According to HSE06 + SOC, the AlSb/In0.1875Al0.8125Sb heterojunction, coherently strained to (001)-oriented AlSb has an electron barrier from the first layer into the second of -0.00171 eV, a hole barrier from the first layer into the second of -0.145 eV, a theoretical first layer's gap of 1.54 eV and a theoretical second layer's gap of 1.40 eV.
Measurements on TiNiSn (F-43m) find a shear modulus of 67.5 GPa (half-Heusler, isotropic polycrystal, printed as c44, RUS), a Young's modulus of 171.6 GPa (half-Heusler, polycrystal, RUS) and a Poisson's ratio of 0.271 (half-Heusler, polycrystal, RUS). According to optB86b-vdW, half-Heusler titanium nickel tin has an isotropic shear modulus of 70.6 GPa, an isotropic Young's modulus of 180 GPa, an isotropic Poisson's ratio of 0.273, an elastic constant C11 of 232 GPa, an elastic constant C12 of 81.9 GPa and an elastic constant C13 of 81.9 GPa.
At the r²SCAN level, La2MgSi3 in #69 shows a resistivity times mean free path along worst axis of 49.5 ×10⁻¹⁶ Ω m².
At the PET-MAD-S 1.6 (machine-learned potential) level, BaCaAl4Se4Te4 in #21 shows a formation energy of -1.2 eV/atom.
At the r²SCAN level, NbSi2 in Cmcm (+2.4% biaxial strain in the (001) plane, other dimensions held) (remark: without LO-TO splitting) shows a highest zone-center phonon frequency of 416 cm-1.
According to PBEsol on HSE06 bands + SOC, hole carriers in Al2SbAs in #115 has a drift mobility at 300 K of 630 cm²/(V s), a weighted mobility at 300 K of 110 cm²/(V s), a diffusion coefficient at 300 K of 16 cm²/s, a momentum relaxation time at 300 K of 140 fs, an acoustic branches share of resistance to nearest 5 percent of 10 and a conductivity mass at 300 K of 0.39 m_e.
According to r²SCAN, Ta4Pt5Ge5 in #82 has a mean Bader basin volume (Ta) of 14.3 Å³, a mean Bader basin volume (Pt) of 24.2 Å³ and a mean Bader basin volume (Ge) of 18.3 Å³.
At the r²SCAN level, Si 2p core-level photoemission in alpha-zirconium monosilicide in #62 (reference: silicon, in space group 227) shows a binding energy from the Fermi level of 98.84 eV, a binding energy shift of 0.05 eV, an initial state part of the shift of 0.26 eV and a screening part of the shift of -0.21 eV.
According to r2SCAN shifted to the HSE06 gap, Na2HgF4 in #141 has a refractive index at long wavelengths of 1.54, an electronic permittivity of 2.36, a refractive index at 589 nm of 1.55, a birefringence at long wavelengths of 0.041, a birefringence at 589 nm of 0.046 and a Abbe number of 43.
According to r²SCAN, Sc4RhGa2Al in #166 has an elastic constant (C11) of 161 GPa, an elastic constant (C12) of 71.4 GPa, an elastic constant (C13) of 52.0 GPa, an elastic constant (C33) of 190 GPa, an elastic constant (C44) of 37.7 GPa and an elastic constant (C14) of -20.8 GPa.
At the HSE level, CsK2BiF6 in R3 (at 3 GPa) shows a theoretical smallest direct gap of 6.238 eV.
According to r2SCAN with HSE06 band edges, Y-site Zr in Y3CuO6 in #2 (site 1a at 0 0 0, in equilibrium with the phases into which the crystal would decompose) (remark: further charges may be stable) has a formation energy with Fermi level at valence band top (charge +1) of -1.06 eV.
According to r²SCAN, ScZnGe in #62 has a mean Bader charge (Sc) of 1.47 e, a mean Bader charge (Zn) of -0.15 e and a mean Bader charge (Ge) of -1.32 e.
According to r²SCAN, CaBiTaO6 in #163 has a field gradient Vzz (O) of 7.78 ×10²¹ V/m², a field gradient's asymmetry (O) of 0.34, a quadrupole coupling size (O) of 4.82 MHz and a highest NQR line (O) of 1.41 MHz.
According to r2SCAN+rVV10 with HSE06 band edges, hexagonal NiAs(10-11) deposited on hexagonal AlN(10-10), fit 2 (remark: this method failed a lab check: a barrier's change between two metals on one substrate) has an electron barrier of 3.00 eV and a hole barrier of 2.65 eV.
At the DD-r2SCANH with spin-orbit coupling level, Cs2RbGaOS2 in P21/c shows an excess of the least direct gap over the band gap by DD-r2SCANH of 0.10 eV.
According to r2SCAN+rVV10 with HSE06 band edges, Cd-site Li in Mg3CdTe4 in #215 (in the growth that favours it most) (remark: further charges may be stable) has a formation energy with Fermi level in mid gap of 0.23 eV.
At the r2SCAN and HSE06 level, SrY2RhO6 in P21/c shows an electronic permittivity of 4.64, a refractive index of 2.15, a birefringence of 0.164, a reflectance below the gap of 0.134, an electronic polarisability of 17.8 Å³ per formula unit and a highest polar longitudinal frequency of 710 cm-1.
According to r2SCAN+rVV10, HgGaAlTe4 in #82 has an electrons per atom (filled shells, Hg 5d) of 10, a band centre from the valence band top (filled shells, Hg 5d) of -6.76 eV, an electrons per atom (filled shells, Ga 4s) of 1.2, a band centre from the valence band top (filled shells, Ga 4s) of -6.90 eV, an electrons per atom (filled shells, Ga 4p) of 1.9 and an electrons per atom (filled shells, Al 3p) of 1.9.
According to r2SCAN + SOC, hole carriers in HgCdTe2 in #31 (remark: The undoped crystal's own electrons and holes change the coefficient by 10 μV/K or more up to 10¹⁸ per cm³ at 300 K, up to 10¹⁹ at 600 K and up to 10²⁰ at 900 K, and the second set's often at heavier doping and lower temperature too. Those values, of which some even have their sign reversed, hang on the gap, and on giving electrons and holes the same relaxation time. r2SCAN usually makes a gap too narrow. HSE06 gives these bands a gap of 0.45 eV) has a Seebeck coefficient at 900 K (doping 1e+18 per cm³) of -89 μV/K, a Seebeck coefficient at 900 K (doping 1e+19 per cm³) of 60 μV/K, a Seebeck coefficient at 900 K (doping 1e+20 per cm³) of 211 μV/K and a Seebeck coefficient at 900 K (doping 1e+21 per cm³) of 77 μV/K.
According to r²SCAN, Ca2LaRuO6(010) in #7 (O-terminated, with O and CaO beneath, from the bulk band edges) has a surface ionization energy of 5.5 eV.
At the r²SCAN level, Ba(O2)3 in #15 shows a volume of 16 Å³/atom.
At the GGA-PBEsol level, NiGa(201) in #198 (no spin) shows a work function of 4.7 eV.
According to r²SCAN, CePdGa in #62 has a quadrupole coupling size (Ga) of 22.1 MHz and a highest NQR line (Ga) of 11.6 MHz.